r²SCAN run on 2H-tungsten disulphide in P63/mmc, no. 194 finished: rms displacement along one axis (S, 0 K) = 4.3 pm, rms displacement along one axis (S, 300 K) = 7.1 pm, rms displacement along one axis (W, 0 K) = 2.7 pm, rms displacement along one axis (W, 300 K) = 6.0 pm
r2SCAN+rVV10 with HSE06 band edges run on Ag3NbSe2S2 in Cmm2, Pm on Ag's site, site 4c at 0.25 0.25 0.5 (remark: further charges may be stable) finished: unpaired electrons outside 4f shells (charge +2) = 0.00, unpaired electrons outside 4f shells (charge +1) = 1, unpaired electrons outside 4f shells (charge 0) = 2
r²SCAN run on cubic ZnV4S8 in F-43m, no. 216 finished: bulk over shear modulus = 1.66, longitudinal sound speed = 6.08 km/s, transverse sound speed = 3.52 km/s, mean sound speed = 3.90 km/s, Debye temperature = 444 K, minimum lattice thermal conductivity = 1.1 W/(m K)
r2SCAN+rVV10 run on SrCaS2 in P4/nmm, at 300 K finished: frequency below which heat is carried (50%) = 73 cm-1, frequency below which heat is carried (90%) = 146 cm-1
r²SCAN run on Y4PtIn12 in Im-3m finished: electrons per atom (filled shells, In 5p) = 2.0, band centre from the Fermi level (filled shells, In 5p) = -3.36 eV
r²SCAN run on triclinic NbVAu in P-1, no. 2 finished: elastic constant (C11) = 280 GPa, elastic constant (C12) = 108 GPa, elastic constant (C13) = 119 GPa, elastic constant (C22) = 186 GPa, elastic constant (C23) = 121 GPa, elastic constant (C33) = 266 GPa
r²SCAN run on tetragonal Y2Pd4AlSi3 in P-4m2, no. 115 finished: resistivity times mean free path along worst axis = 20.7 ×10⁻¹⁶ Ω m²
r²SCAN run on BaNi2In2 in P4/nmm finished: mean Bader basin volume (Ba) = 25.9 Å³, mean Bader basin volume (Ni) = 19.3 Å³, mean Bader basin volume (In) = 23.8 Å³
r²SCAN run on cubic BiMg2O4 in Fd-3m, no. 227 finished: bulk modulus = 134 GPa
r2SCAN+rVV10 run on tetragonal BaTe3(001) with a cubic K2Se(110) overlayer, fit 2 finished: work of separation = 0.408 J/m², shortest distance across = 2.62 Å, interface dipole = -1.97 eV
r2SCAN+U run on triclinic Y3TiO6 in P1, no. 1 finished: formation energy = -3.7 eV per atom
r2SCAN+rVV10 run on monoclinic Ta2VSe6 in C2/m, no. 12 finished: formation energy = -0.9 eV per atom
r2SCAN+rVV10 with HSE06 band edges run on tetragonal FePt(100) on top of monoclinic Y2Si2O7(110) (remark: this method failed a lab check: a barrier's change between two metals on one substrate) finished: electron barrier = 1.76 eV, hole barrier = 4.85 eV
QSGW run on monoclinic magnesium metastannate in P21/m, no. 11, fixed MgGeO3 cell finished: theoretical band gap = 5.0 eV; vs measured: MgSnO3 (phase not stated): optical gap 3.38 eV (film, direct allowed, spray-deposited from 1:1 Mg:Sn solution, annealed at 500 C, Tauc plot)
HSE run on tetragonal Fr2CdH4 in I4/mmm, no. 139, +3.6% [001]/[110] shear strain (remark: without LO-TO splitting) finished: highest zone-center phonon = 1074 cm⁻¹
r²SCAN run on Ti4Nb3Al in P4/mmm (remark: The state that began with all its spins parallel has lost its moments, and lies 20 meV per spin above this order in r2SCAN, which is far less than parallel spins do in the model. So its spins don't follow the model, and none of these values can be relied on) finished: Neel temperature = 481 K, mean field temperature = 589 K, Curie Weiss temperature = -340 K, magnon bandwidth = 320 meV, fastest magnon speed = 93 km/s
r2SCAN+rVV10 run on orthorhombic KYbPS4 in Pnma, no. 62 finished: theoretical least direct gap = 0.29 eV, theoretical band gap with spin-orbit coupling = 0.07 eV
HSE06 with spin–orbit coupling run on InBi in P4/nmm finished: undoped Seebeck coefficient with scattering by density of states (300 K) = 13 μV/K, undoped Seebeck coefficient with scattering by density of states (600 K) = 13 μV/K, undoped Seebeck coefficient with scattering by density of states (900 K) = 17 μV/K
r²SCAN run on monoclinic Cu2Ag7 in C2/m, no. 12 finished: reflectance (450 nm) = 67 %, reflectance (550 nm) = 85 %, reflectance (633 nm) = 94 %, reflectance (650 nm) = 95 %
r²SCAN run on cubic TaRu3B(221) in Pm-3m, no. 221 finished: work function = 4.7 eV
r2SCAN+rVV10 run on monoclinic RbLiLaBr5 in C2/c, no. 15 finished: band centre from the valence band top (filled shells, Br 4p) = -0.86 eV
r²SCAN run on YAuGa2 in Cmcm finished: plasma frequency = 4.10 eV, rms Fermi velocity = 5.90 ×10⁵ m/s, resistivity times mean free path = 19.6 ×10⁻¹⁶ Ω m², lowest plasma frequency = 3.85 eV, highest plasma frequency = 4.53 eV, resistivity times mean free path along best axis = 15.5 ×10⁻¹⁶ Ω m²
r²SCAN run on europium-intercalated graphite (EuC6) finished: states at the Fermi level = 0.24 per eV per atom
r²SCAN run on monoclinic Pr5As2O10Cl in C2/m, no. 12 finished: volume = 16 Å³ per atom